Calculated properties

We ran r2SCAN meta-GGA on RuAgAs (P4/nmm) and found that its interband imaginary permittivity ε″ at 3 eV is 11 and its interband imaginary permittivity ε″ at 5 eV is 8.9.

When orthorhombic Pd<sub>2</sub>Ca<sub>3</sub>Sb<sub>3</sub> (Cmcm) is calculated with r2SCAN meta-GGA, the interband imaginary permittivity ε″ at 0.5 eV is 11, the interband imaginary permittivity ε″ at 0.75 eV is 12, the interband imaginary permittivity ε″ at 1 eV is 14, the interband imaginary permittivity ε″ at 1.25 eV is 9.0, the interband imaginary permittivity ε″ at 1.5 eV is 11 and the interband imaginary permittivity ε″ at 2 eV is 14.

When tetragonal Cu<sub>4</sub>MgSr<sub>2</sub>Ge<sub>3</sub> (P-4m2) is calculated with r2SCAN meta-GGA, the interband imaginary permittivity ε″ at 3 eV is 9.1 and the interband imaginary permittivity ε″ at 5 eV is 6.1.

When monoclinic PtTa<sub>2</sub>Te<sub>6</sub> (C2/m) is calculated with r2SCAN+rVV10, the interband imaginary permittivity ε″ at 3 eV is 8.8 and the interband imaginary permittivity ε″ at 5 eV is 9.6.

When orthorhombic Ga<sub>2</sub>Nb<sub>3</sub>Ta (Cmmm) is calculated with r2SCAN meta-GGA, the interband imaginary permittivity ε″ at 0.5 eV is 81, the interband imaginary permittivity ε″ at 0.75 eV is 59, the interband imaginary permittivity ε″ at 1 eV is 38, the interband imaginary permittivity ε″ at 1.25 eV is 31, the interband imaginary permittivity ε″ at 1.5 eV is 31 and the interband imaginary permittivity ε″ at 2 eV is 28.

When cubic ZnRuMnV (F-43m) is calculated with r2SCAN meta-GGA, the interband imaginary permittivity ε″ at 0.5 eV is 58, the interband imaginary permittivity ε″ at 0.75 eV is 42, the interband imaginary permittivity ε″ at 1 eV is 39, the interband imaginary permittivity ε″ at 1.25 eV is 33, the interband imaginary permittivity ε″ at 1.5 eV is 22 and the interband imaginary permittivity ε″ at 2 eV is 22.

When tetragonal GaTiMn<sub>2</sub> (P4/mmm) is calculated with r2SCAN meta-GGA, the interband imaginary permittivity ε″ at 3 eV is 13 and the interband imaginary permittivity ε″ at 5 eV is 9.4.

When orthorhombic Au<sub>2</sub>La<sub>3</sub>Ca (Pmc2<sub>1</sub>) is calculated with r2SCAN meta-GGA, the interband imaginary permittivity ε″ at 0.5 eV is 58, the interband imaginary permittivity ε″ at 0.75 eV is 42, the interband imaginary permittivity ε″ at 1 eV is 31, the interband imaginary permittivity ε″ at 1.25 eV is 28, the interband imaginary permittivity ε″ at 1.5 eV is 28 and the interband imaginary permittivity ε″ at 2 eV is 16.

We ran r2SCAN meta-GGA on rhombohedral Zn<sub>16</sub>NiZr<sub>2</sub> (R3m) and found that its interband imaginary permittivity ε″ at 3 eV is 23 and its interband imaginary permittivity ε″ at 5 eV is 8.7.

When V4Ge2C (Pbam) is calculated with r2SCAN meta-GGA, the interband imaginary permittivity ε″ at 3 eV is 13 and the interband imaginary permittivity ε″ at 5 eV is 12.

We ran r2SCAN meta-GGA on tetragonal Ga<sub>5</sub>Ni<sub>2</sub>Hf (I4/mmm) and found that its interband imaginary permittivity ε″ at 0.5 eV is 37, its interband imaginary permittivity ε″ at 0.75 eV is 41, its interband imaginary permittivity ε″ at 1 eV is 33, its interband imaginary permittivity ε″ at 1.25 eV is 26, its interband imaginary permittivity ε″ at 1.5 eV is 31 and its interband imaginary permittivity ε″ at 2 eV is 26.

We ran r2SCAN+rVV10 on 1T-TaSe<sub>2</sub> and found that its interband imaginary permittivity ε″ at 3 eV is 3.3 and its interband imaginary permittivity ε″ at 5 eV is 10.

When cubic Fe<sub>3</sub>Ta (Fm-3m) is calculated with r2SCAN meta-GGA, the interband imaginary permittivity ε″ at 0.5 eV is 52, the interband imaginary permittivity ε″ at 0.75 eV is 33, the interband imaginary permittivity ε″ at 1 eV is 23, the interband imaginary permittivity ε″ at 1.25 eV is 19, the interband imaginary permittivity ε″ at 1.5 eV is 19 and the interband imaginary permittivity ε″ at 2 eV is 27.

When CoGaAl2 (Cmcm) is calculated with r2SCAN meta-GGA, the interband imaginary permittivity ε″ at 3 eV is 31 and the interband imaginary permittivity ε″ at 5 eV is 10.

When tetragonal Ir<sub>2</sub>WTi<sub>3</sub> (P4/mmm) is calculated with r2SCAN meta-GGA, the interband imaginary permittivity ε″ at 0.5 eV is 57, the interband imaginary permittivity ε″ at 0.75 eV is 49, the interband imaginary permittivity ε″ at 1 eV is 43, the interband imaginary permittivity ε″ at 1.25 eV is 41, the interband imaginary permittivity ε″ at 1.5 eV is 45 and the interband imaginary permittivity ε″ at 2 eV is 27.

We ran r2SCAN meta-GGA on tetragonal EuCe<sub>2</sub>S<sub>2</sub>F<sub>4</sub> (I4/mmm) and found that its interband imaginary permittivity ε″ at 0.5 eV is 7.6, its interband imaginary permittivity ε″ at 0.75 eV is 1.7, its interband imaginary permittivity ε″ at 1 eV is 0.92, its interband imaginary permittivity ε″ at 1.25 eV is 0.98, its interband imaginary permittivity ε″ at 1.5 eV is 0.90 and its interband imaginary permittivity ε″ at 2 eV is 0.18.

When hexagonal Hf<sub>4</sub>C<sub>2</sub>SbP (P-6m2) is calculated with r2SCAN meta-GGA, the interband imaginary permittivity ε″ at 0.5 eV is 53, the interband imaginary permittivity ε″ at 0.75 eV is 41, the interband imaginary permittivity ε″ at 1 eV is 40, the interband imaginary permittivity ε″ at 1.25 eV is 39, the interband imaginary permittivity ε″ at 1.5 eV is 23 and the interband imaginary permittivity ε″ at 2 eV is 18.

We ran r2SCAN meta-GGA on monoclinic Mo<sub>3</sub>W<sub>6</sub>Nb<sub>2</sub> (C2/m) and found that its interband imaginary permittivity ε″ at 3 eV is 20 and its interband imaginary permittivity ε″ at 5 eV is 23.

When tetragonal Ag<sub>2</sub>CaGe<sub>2</sub> (I4/mmm) is calculated with r2SCAN meta-GGA, the interband imaginary permittivity ε″ at 0.5 eV is 22, the interband imaginary permittivity ε″ at 0.75 eV is 22, the interband imaginary permittivity ε″ at 1 eV is 21, the interband imaginary permittivity ε″ at 1.25 eV is 11, the interband imaginary permittivity ε″ at 1.5 eV is 7.8 and the interband imaginary permittivity ε″ at 2 eV is 11.

We ran r2SCAN meta-GGA on Ag2Au3Sn (Cmmm) and found that its interband imaginary permittivity ε″ at 0.5 eV is 103, its interband imaginary permittivity ε″ at 0.75 eV is 62, its interband imaginary permittivity ε″ at 1 eV is 39, its interband imaginary permittivity ε″ at 1.25 eV is 22, its interband imaginary permittivity ε″ at 1.5 eV is 17 and its interband imaginary permittivity ε″ at 2 eV is 14.

We ran r2SCAN meta-GGA on SrAg3Ga (I4mm) and found that its interband imaginary permittivity ε″ at 3 eV is 3.2 and its interband imaginary permittivity ε″ at 5 eV is 4.0.

When orthorhombic Ga<sub>2</sub>AgY (Pnma) is calculated with r2SCAN meta-GGA, the interband imaginary permittivity ε″ at 0.5 eV is 31, the interband imaginary permittivity ε″ at 0.75 eV is 35, the interband imaginary permittivity ε″ at 1 eV is 33, the interband imaginary permittivity ε″ at 1.25 eV is 32, the interband imaginary permittivity ε″ at 1.5 eV is 32 and the interband imaginary permittivity ε″ at 2 eV is 33.

We ran r2SCAN+rVV10 on Li3Ba2CdBi4 (P-4m2) and found that its interband imaginary permittivity ε″ at 0.5 eV is 0.30, its interband imaginary permittivity ε″ at 0.75 eV is 1.2, its interband imaginary permittivity ε″ at 1 eV is 2.2, its interband imaginary permittivity ε″ at 1.25 eV is 3.3, its interband imaginary permittivity ε″ at 1.5 eV is 3.6 and its interband imaginary permittivity ε″ at 2 eV is 7.2.

We ran r2SCAN meta-GGA on monoclinic PtY<sub>4</sub>Se<sub>2</sub>S (P2/m) and found that its interband imaginary permittivity ε″ at 3 eV is 4.5 and its interband imaginary permittivity ε″ at 5 eV is 7.0.

We ran r2SCAN meta-GGA on cubic Ir<sub>5</sub>PtS<sub>8</sub> (F-43m) and found that its interband imaginary permittivity ε″ at 3 eV is 15 and its interband imaginary permittivity ε″ at 5 eV is 8.1.

When monoclinic IrLa<sub>6</sub>S<sub>5</sub> (C2/m) is calculated with r2SCAN+rVV10, the interband imaginary permittivity ε″ at 0.5 eV is 49, the interband imaginary permittivity ε″ at 0.75 eV is 36, the interband imaginary permittivity ε″ at 1 eV is 27, the interband imaginary permittivity ε″ at 1.25 eV is 15, the interband imaginary permittivity ε″ at 1.5 eV is 9.4 and the interband imaginary permittivity ε″ at 2 eV is 3.1.

We ran r2SCAN meta-GGA on hexagonal IrTc (P-6m2) and found that its interband imaginary permittivity ε″ at 3 eV is 31 and its interband imaginary permittivity ε″ at 5 eV is 12.

When tetragonal AlBa<sub>4</sub>As<sub>4</sub> (P4<sub>2</sub>/nmc) is calculated with r2SCAN+rVV10, the interband imaginary permittivity ε″ at 0.5 eV is 12, the interband imaginary permittivity ε″ at 0.75 eV is 3.1, the interband imaginary permittivity ε″ at 1 eV is 3.0, the interband imaginary permittivity ε″ at 1.25 eV is 2.3, the interband imaginary permittivity ε″ at 1.5 eV is 2.7 and the interband imaginary permittivity ε″ at 2 eV is 4.3.

When cubic PtLaSi (P2<sub>1</sub>3) is calculated with r2SCAN meta-GGA, the interband imaginary permittivity ε″ at 0.5 eV is 48, the interband imaginary permittivity ε″ at 0.75 eV is 29, the interband imaginary permittivity ε″ at 1 eV is 21, the interband imaginary permittivity ε″ at 1.25 eV is 19, the interband imaginary permittivity ε″ at 1.5 eV is 19 and the interband imaginary permittivity ε″ at 2 eV is 26.

When orthorhombic Ag<sub>5</sub>MgLa<sub>6</sub> (Immm) is calculated with r2SCAN meta-GGA, the interband imaginary permittivity ε″ at 0.5 eV is 56, the interband imaginary permittivity ε″ at 0.75 eV is 34, the interband imaginary permittivity ε″ at 1 eV is 25, the interband imaginary permittivity ε″ at 1.25 eV is 23, the interband imaginary permittivity ε″ at 1.5 eV is 18 and the interband imaginary permittivity ε″ at 2 eV is 12.

When tetragonal AlFePt<sub>2</sub> (P4/mmm) is calculated with r2SCAN meta-GGA, the interband imaginary permittivity ε″ at 3 eV is 11 and the interband imaginary permittivity ε″ at 5 eV is 7.4.

When cubic AuAs<sub>2</sub> (Pa-3) is calculated with r2SCAN meta-GGA, the interband imaginary permittivity ε″ at 3 eV is 17 and the interband imaginary permittivity ε″ at 5 eV is 8.0.